AgBe₃AlO₅ (R3m, No. 160)
functional: r2SCAN
unit-cell volume (hexagonal axes): 253.5 Å³
number of atoms in the cell: 30
volume per atom: 8.450 Å³

Cr5Sn2S6 (P-3m1)
functional: r2SCAN
unit-cell volume: 229.2 Å³
number of formula units Z: 1

CuIn₂AsTe₂ (I4̄m2, No. 119)
functional: BEEF-vdW
unit-cell volume: 378.5 Å³
number of formula units Z: 2

monoclinic aluminum niobate
functional: r²SCANh
unit-cell volume: 279.8 Å³
number of atoms in the cell: 24
volume per atom: 11.66 Å³